Calculated properties

Co4Mn4CN (space group #123) was studied in MACE-MPA-0 (machine-learned potential), where its cell volume equals 105.1 Å³ and its number of atoms in the cell equals 10.
RuLaSb2 (space group #129) was studied in r²SCAN+rVV10, where its unit cell volume (Z = 2) equals 200.2 Å³.
ordered Ga0.8Al0.2As (space group #119) was studied in r2SCAN meta-GGA, where its unit cell volume (20 atoms) equals 455.4 Å³.
Within DFT-LDA, GeC (germanium carbide) (space group #194) is found to have a cell volume V of 62.52 Å³ and a number of atoms in the cell of 4.
Fe2B2O5 (iron(II) pyroborate) (space group #2) was studied in B3LYP, where its volume of the conventional unit cell equals 187.7 Å³ and its number of formula units Z equals 2.
Ni2CaSi2N (space group #139) was studied in r2SCAN meta-GGA, where its cell volume V (Z = 2) equals 163.4 Å³.
ordered AgTa0.5Nb0.5O3 (space group #146) was studied in DFT (PBE), where its cell volume V (hexagonal axes, 30 atoms) equals 375.5 Å³ and its volume per atom equals 12.52 Å³.
Within DFT (PBEsol), ZnCuRhAu (space group #216) is found to have a volume of the unit cell (Z = 4) of 217.8 Å³ and a volume per atom of 13.61 Å³.